DFT results

Calculations on Cu2MgO3 in Pmmn with DFT-PBE yield a cell volume (Z = 2) of 125.9 Å³.
Calculations on SeS2 in P63/mmc with r²SCAN+D3(BJ) yield a volume of the unit cell (6 atoms) of 126.1 Å³.
With DFT-PBEsol, we obtain for CdAs2 in I4122 a cell volume V (Z = 4) of 294.8 Å³ and a volume per atom of 24.57 Å³.
With PET-OMat-S (machine-learned potential), we obtain for Ge3Si7C2 in Cm a unit-cell volume (24 atoms) of 414.6 Å³.
With DFT-r2SCAN, we obtain for AlGaZn2La4 in R-3m a unit cell volume (hexagonal axes, 24 atoms) of 647.8 Å³.
Calculations on Li2SiSe2S in Cmc21 with MACE-MPA-0 (machine-learned potential) yield a volume of the conventional unit cell (Z = 4) of 535.7 Å³ and a volume per atom of 22.32 Å³.
Calculations on Cu3AgF7 in C2/m with r²SCAN+U yield a unit cell volume of 270.4 Å³ and a number of formula units Z of 2.
With DFT-HSE06, we obtain for SrP2O6 in Fdd2 a volume of the conventional unit cell of 1086 Å³, a number of atoms in the cell of 72 and a volume per atom of 15.08 Å³.
With DFT (LDA), we obtain for PtIrW4Nb2 in Pm a unit cell volume (Z = 1) of 124.6 Å³.
Calculations on PdCuV6 in Pm-3 with SevenNet-0 (machine-learned potential) yield a cell volume (8 atoms) of 108.5 Å³.
Calculations on rhombohedral BiBaO3 in R-3 with DFT-r2SCAN yield a unit cell volume (hexagonal axes, 30 atoms) of 497.4 Å³.
With DFT-r2SCAN, we obtain for Ti8ZnCa7O24 in R3 a unit-cell volume (hexagonal axes) of 1346 Å³ and a number of atoms in the cell of 120.
Calculations on MoAgCs2Cl6 in Fm-3m with DFT-r2SCAN yield a conventional cell volume (40 atoms) of 1122 Å³ and a volume per atom of 28.05 Å³.
Calculations on Sn2GePb in P3m1 with WC yield a cell volume V of 131.6 Å³ and a number of formula units Z of 1.
With DFT-PBEsol, we obtain for Cr2AgScO8 in I-4m2 a unit cell volume of 292.0 Å³ and a number of atoms in the cell of 24.
Calculations on NiSn4 in I4/mmm with MACE-MPA-0 (machine-learned potential) yield a conventional cell volume of 242.7 Å³, a number of formula units Z of 2 and a volume per atom of 24.27 Å³.
Calculations on SnHfSSe3 in Cm with rVV10 (remark: doubtful: it relaxed to a cell whose proportions differ from the given one's by over 8%) yield a volume of the unit cell of 309.7 Å³, a number of formula units Z of 2 and a volume per atom of 25.81 Å³.
With r²SCAN+U, we obtain for Ra3NiO5 in I4/mcm a volume of the unit cell of 662.0 Å³, a number of atoms in the cell of 36 and a volume per atom of 18.39 Å³.
With PET-OMat-S (machine-learned potential), we obtain for CoGe2 in I4/mcm a unit cell volume of 170.4 Å³ and a number of formula units Z of 4.
Calculations on B11 CuTi with DFT-PBEsol yield a unit cell volume of 55.49 Å³ and a number of atoms in the cell of 4.
With optB88-vdW, we obtain for Pd2SiGeS6 in Cm a unit cell volume of 427.4 Å³ and a number of formula units Z of 2.
Calculations on PbAlCa6O2 in Fm-3m with DFT-HSE06 yield a conventional cell volume (Z = 4) of 907.7 Å³.
With rev-vdW-DF2, we obtain for TaBr2F2 in Cmmm a unit-cell volume of 215.2 Å³ and a number of formula units Z of 2.
With DFT-PBEsol, we obtain for NiMnO2 in Cmmm a unit cell volume of 150.4 Å³, a number of formula units Z of 4 and a volume per atom of 9.397 Å³.
Calculations on PtBaO3 in P63cm with DFT-r2SCAN yield a unit cell volume (Z = 6) of 464.7 Å³ and a volume per atom of 15.49 Å³.
Calculations on SnGeCO in P3m1 with SevenNet-0 (machine-learned potential) yield a unit cell volume (4 atoms) of 64.12 Å³ and a volume per atom of 16.03 Å³.
Calculations on NiPt3Fe4 in Pmmm with PET-OMat-S (machine-learned potential) yield a cell volume (8 atoms) of 106.5 Å³.
With rVV10, we obtain for Re2SSeTe2 in P3m1 a unit-cell volume of 137.4 Å³ and a number of atoms in the cell of 6.
With Tersoff (force field), we obtain for 4H-Ge a unit cell volume (8 atoms) of 181.0 Å³ and a volume per atom of 22.63 Å³.
With DFT-PBE, we obtain for In3PAsSb in Imm2 a unit cell volume of 366.0 Å³ and a number of atoms in the cell of 12.
With DFT-r2SCAN, we obtain for Ta2O5 in Cmmm a unit cell volume (Z = 2) of 194.0 Å³ and a volume per atom of 13.86 Å³.
Calculations on SnPd2Li in Fm-3m with DFT-r2SCAN yield a conventional cell volume of 249.4 Å³ and a number of atoms in the cell of 16.